Computed values

MgV$_2$H$_7$ (I4mm, no. 107) by DFT (r2SCAN) -> net magnetic moment μ 0.0 μB/atom
Ag$_4$ZnTeO$_6$ (P3$_1$12, no. 151) by hybrid DFT (HSE06) -> net magnetic moment μ 0.0 μB/atom
RhTaF$_8$ (P$\bar{1}$, no. 2) by r2SCAN+rVV10 -> net magnetic moment μ 0.0 μB/atom
NaRh$_2$O$_4$H (P$\bar{3}$m1, no. 164) by DFT-PBEsol -> net magnetic moment μ 0.0 μB/atom
OsAl$_2$ (I4/mmm, no. 139) by DFT (r2SCAN) -> net magnetic moment μ 0.0 μB/atom
BaSn$_2$P$_2$ (P4$_2$mc, no. 105) by DFT (r2SCAN) -> net magnetic moment μ 0.0 μB/atom
FeCr$_2$Se$_4$ (C2/m, no. 12) by DFT (r2SCAN) (remark: the magnetic order is undecided) -> net magnetic moment μ 0.0 μB/atom
InGaSe$_2$ (P6$_3$mc, no. 186) by r2SCAN+rVV10 -> net magnetic moment μ 0.0 μB/atom